Formula; Symmetry; Method; Conventional cell volume (Z = 2) [Å³]
Pt7SnSi2; I4/mmm; r2SCAN; 315.6